Computed values

At the HSE06 + SOC level, As₅Te₇I in #8 shows a undoped Seebeck coefficient (300 K) of -505 μV/K, a undoped Seebeck coefficient (600 K) of -304 μV/K and a undoped Seebeck coefficient (900 K) of -227 μV/K.
At the r2SCAN + SOC level, HfTi₂N₄ in #63 (remark: The undoped crystal's own electrons and holes change the coefficient by 10 μV/K or more up to 10²¹ per cm³ at 300 K, up to 10²¹ at 600 K and up to 10²¹ at 900 K, and the second set's often at heavier doping and lower temperature too. Those values hang on the overlap, and on giving electrons and holes the same relaxation time. r2SCAN can close a real gap. HSE06 gives these bands no gap) shows a undoped Seebeck coefficient (c, 300 K) of 21 μV/K, a undoped Seebeck coefficient (c, 600 K) of 36 μV/K and a undoped Seebeck coefficient (c, 900 K) of 44 μV/K.
According to HSE06 + SOC, TiSb2 in I4/mcm has a undoped Seebeck coefficient (a, 300 K) of -9 μV/K, a undoped Seebeck coefficient (a, 600 K) of -14 μV/K, a undoped Seebeck coefficient (a, 900 K) of -14 μV/K, a undoped Seebeck coefficient (c, 300 K) of -34 μV/K, a undoped Seebeck coefficient (c, 600 K) of -56 μV/K and a undoped Seebeck coefficient (c, 900 K) of -54 μV/K.
At the r2SCAN + SOC level, Pt₉Cu₃B₅ in #189 (remark: The undoped crystal's own electrons and holes change the coefficient by 10 μV/K or more up to 10²¹ per cm³ at 300 K, up to 10²¹ at 600 K and up to 10²¹ at 900 K, and the second set's often at heavier doping and lower temperature too. Those values, of which some even have their sign reversed, hang on the overlap, and on giving electrons and holes the same relaxation time. r2SCAN can close a real gap. HSE06 gives these bands no gap) shows a undoped Seebeck coefficient (300 K) of -12 μV/K, a undoped Seebeck coefficient (600 K) of -21 μV/K and a undoped Seebeck coefficient (900 K) of -26 μV/K.